First-principles data

SrNiCo₂F₈ (P2/m) | r2SCAN+U | NN Co–F separation 2.00 angstrom | NN Ni–F separation 2.00 angstrom | NN Sr–F separation 2.34 angstrom
RbCuTeSe₃ (P2₁/m) | r2SCAN+rVV10 | V_zz at the Rb nucleus -3.17 ×10²¹ V/m² | Rb quadrupolar asymmetry parameter η_Q 0.92 | magnitude of the Rb quadrupole coupling constant 10.2 MHz | frequency of the uppermost Rb NQR line 5.79 MHz | V_zz at the Cu nucleus -2.28 ×10²¹ V/m² | Cu quadrupolar asymmetry parameter η_Q 0.46
YbPtSn (P6̄2m) | HSE06 hybrid DFT | calculated band gap 0.00 eV
ordered Mg₀.₇₅Zn₀.₂₅S (P4̄3m), electrons | HSE06 + spin-orbit coupling | thermopower at 900 K for a doping level of 1e+18 cm⁻³ -464 μV/K | thermopower at 900 K for a doping level of 1e+19 cm⁻³ -270 μV/K | thermopower at 900 K for a doping level of 1e+20 cm⁻³ -109 μV/K
P6̄m2 WN(0001)/Fd3̄m Ca₂Ta₂O₇(110) | r2SCAN+rVV10 | minimum atom–atom distance between film and substrate 1.87 angstrom | interface dipole barrier 1.34 eV
hexagonal ErPdAl | r2SCAN meta-GGA | average atomic basin volume of erbium from Bader analysis 15.9 Å3 | average atomic basin volume of palladium from Bader analysis 28.1 Å3 | average atomic basin volume of aluminum from Bader analysis 13.9 Å3
BaCa₂Mg₆Sb₆ (P3̄1m) | r2SCAN meta-GGA | calculated band gap 1.26 eV
R3̄m Bi(0001)/Fm3̄m ScN(100) | r2SCAN+rVV10 | minimum atom–atom distance between film and substrate 3.17 angstrom | interface dipole barrier 0.42 eV
LaAl₀.₂₅Lu₀.₇₅O₃/LaGa₀.₅Sc₀.₅O₃ on LaGa₀.₅Sc₀.₅O₃(001) | a dielectric-dependent hybrid + spin-orbit coupling (remark: this method failed a lab check: barrier for electrons) | conduction-band offset (LaGa₀.₅Sc₀.₅O₃ minus LaAl₀.₂₅Lu₀.₇₅O₃) -0.357 eV
Ca₃IrAl₃Si₂ (P6̄2m) | r2SCAN meta-GGA | interband imaginary permittivity ε″ at 3 eV 12 | interband imaginary permittivity ε″ at 5 eV 7.3
indium gallium zinc oxide (ZnInGaO₄) (R3m), silicon replacing gallium, in the growth that favours it most | r2SCAN with HSE06 band edges (remark: further charges may be stable) | formation energy in the +1 charge state with the Fermi level at the valence band maximum -1.98 eV | formation energy in the 0 charge state with the Fermi level at the valence band maximum 1.00 eV
Ti₂Ir (Fd3̄m), -1.2% biaxial strain in the (111) plane | r2SCAN meta-GGA | calculated band gap 0.00 eV
Cs₂LiAmCl₆ (Fm3̄m) | r2SCAN+rVV10 | Cl quadrupolar asymmetry parameter η_Q 0.14 | magnitude of the Cl quadrupole coupling constant 7.62 MHz | frequency of the uppermost Cl NQR line 3.82 MHz
Fe₆Co₄MnNi (C2/m) | rVV10 | net spin moment 2.08 Bohr magnetons per atom
tetragonal strontium zirconate, niobium replacing zirconium | r2SCAN with HSE06 band edges (remark: The perfect crystal gains by a distortion that a defect or a carrier set off in another calculation, so it is probably unstable at 0 K, and these numbers are for the undistorted form) | number of unpaired electrons per defect of charge +1 0.00 | number of unpaired electrons per defect of charge 0 1 | number of unpaired electrons per defect of charge -1 2 | number of unpaired electrons per defect of charge -2 3
Rb₃Tm₂SbTe₆ (C2/m) | r2SCAN+rVV10 shifted to the HSE06 gap | refractive index n for 589 nm light polarised normal to (001) 2.88 | index of refraction for b-polarized light (589 nm) 3.41 | index of refraction along a at a wavelength of 589 nm 3.41
O₆₀Al₄₀ glass, lanthanum replacing aluminum, mean over sites, Fermi level at the valence band's top, against double hcp La and fcc Al | r2SCAN meta-GGA (remark: the same calculation in HSE06 failed its lab check; a learned potential made the glass) | E_form for charge state +1 0.67 eV | E_form for charge state 0 0.50 eV | E_form for charge state -1 5.12 eV
distorted perovskite strontium hafnium sulfide, at 600 K | r2SCAN meta-GGA | force from third-order IFCs as % of that from second-order IFCs at classical thermal displacements 25 | percent 4-phonon contribution to τ⁻¹ of heat-carrying phonons 15 | 100 × κ_C/(κ_P + κ_C) 27
cerium thioborate (CeBS₃) (Pna2₁), at 300 K | r2SCAN meta-GGA | κ_L 1.4 W/(m K) | isotope-pure lattice thermal conductivity (LTC) 1.4 W/(m K) | lattice thermal conductivity at a grain size of 100 nm 1.0 W/(m K) | lattice thermal diffusivity 0.84 mm²/s | isochoric heat capacity Cv 1.64 MJ/(m³ K) | heat-capacity-weighted phonon–phonon linewidth in per cent of frequency 2.7
tristrontium tungstate (Sr₃WO₆) (P2₁/c), lanthanum replacing strontium, site 2a at 0 0 0, in the growth that favours it most | r2SCAN with HSE06 band edges (remark: further charges may be stable) | formation energy in the +1 charge state with the Fermi level at the valence band maximum -3.30 eV | formation energy in the 0 charge state with the Fermi level at the valence band maximum 0.20 eV
AlGa₂AsO₇ (Cm) | TASK | reciprocal of the direction-averaged inverse hole effective mass 4.780 mₑ
Ag4SbTe2 (C2) | r2SCAN+rVV10 | Drude plasma frequency 2.11 eV | square root of the mean-square Fermi velocity 3.91 ×10⁵ m/s | ρλ 45.4 ×10⁻¹⁶ Ω m² | minimum plasma energy ħω_p 1.60 eV | ω_p,max 2.48 eV | ρλ product along the best axis 34.1 ×10⁻¹⁶ Ω m²
(010)-oriented InBiS₂ surface (C2/m), 3.7 Å film | r2SCAN meta-GGA | mean nearest-neighbour distance 2.537 angstrom | z_max − z_min of the slab's atomic positions 2.508 angstrom | shortest nearest-neighbor distance 2.444 angstrom
Co₃Cr₄(PO₄)₆ (P1̄) | r2SCAN+U | rms displacement u_rms of P along [100] at T = 298 K 0.056 angstrom | r.m.s. amplitude of vibration of phosphorus parallel to the b axis at 298 K 0.059 angstrom | root mean square atomic displacement (P, ∥ c, 298 K) 0.058 angstrom | rms displacement u_rms of O along [100] at T = 298 K 0.080 angstrom | r.m.s. amplitude of vibration of oxygen parallel to the b axis at 298 K 0.083 angstrom | root mean square atomic displacement (O, ∥ c, 298 K) 0.080 angstrom